Computed values

α-Nb3Br8 was studied in rVV10, where its conventional cell volume (22 atoms) equals 578.6 Å³.
Within r2SCAN+rVV10, monoclinic In3PSe2S (space group Cm, no. 8) is found to have a conventional cell volume (14 atoms) of 330.4 Å³.